Computed values

Calculations on guanine (C$_{5}$H$_{5}$N$_{5}$O) with r2SCAN+rVV10 yield a distance to the next valence band of 0.00 eV. Calculations on Cd$_{3}$SeTe$_{3}$Zn (R3m, #160) with HLE17 yield a mean electron mass of 0.12 electron masses.